With r2SCAN meta-GGA, we obtain for the (10-11) CuNi3Sr2Si2 surface (space group P3m1, trigonal) (Ni-terminated, with Cu beneath) a work function of 3.39 eV.